Calculated properties

YAu4Ag2 in I4/mmm by PET-MAD-S 1.6 (machine-learned potential) (remark: without LO-TO splitting) => ω_max(Γ) 216 cm^-1
huanzalaite (magnesium tungstate), holes by HSE06 + SOC => (S²σ/τ)_max at room temperature 24 ×10¹⁰ W/(m K² s), (S²σ/τ)_max at T = 600 K 37 ×10¹⁰ W/(m K² s), (S²σ/τ)_max at T = 900 K 38 ×10¹⁰ W/(m K² s)
Tl2CuCoO4 in Fddd by r2SCAN+U+rVV10 => electron effective mass parallel to the layers 0.96 m_0, density of states effective mass for electrons 1.9 m_0, effective density of states in the conduction band at room temperature 6.8e+19 cm^-3, splitting between the lowest CB and the next like-spin CB 0.07 eV, hole effective mass 1.3 m_0, in-plane mh* 2.6 m_0
BaGeS3 in P2_1/c, No. 14 by r2SCAN+rVV10 => E_above_hull 37 meV per atom, E_coh 4.42 eV/atom, density 4.09 g/cm3 [expt.: BaGeS3 (orthorhombic): density = 3.8 g/cm³]